Calculated properties

[DFT (r2SCAN)] TiWCo₄ in P-6m2, vanadium on the Ti site, on 1 of 6 sublattice sites: cell parameter a = 4.717 angstrom, c = 7.657 angstrom, avg. dopant–NN distance (16 neighbors) = 2.780 angstrom, ΔV/V (per-atom volumes) = -0.409 %
[DFT (r2SCAN)] Sn5Ge3O8 in I4mm, on the lattice of Pb5Ge3O8: conduction-band effective mass = 0.36 mₑ